Computed values

compound & symmetry & functional & result \\
\hline
Sb4As3 & R-3m & r2SCAN+rVV10 & cell volume (hexagonal axes) 1120 Å³; number of formula units Z 6 \\
insoluble anhydrite (anhydrous calcium sulfate) & - & SevenNet-0 (machine-learned potential) & cell volume (24 atoms) 317.0 Å³; volume per atom 13.21 Å³ \\